First-principles data

1T-HfS2 (space group P-3m1) was studied in G₀W₀@r2SCAN, where its fast impact-ionisation onset E_onset (electrons, G0W0) equals 5.98 eV, its computed G₀W₀ QP energy gap taken as input to the ionization rates equals 1.90 eV, its onset energy of fast impact ionization for holes (G0W0) equals 4.2 eV and its G0W0 electron lifetime at 15 eV above the CBM equals 0.57 fs. In the lab, it shows a band gap of 1.96 eV (indirect).